Computed values

We ran r2SCAN meta-GGA on ε-Cu₃Sb and found that its unit cell volume (Z = 2) is 116.8 Å³.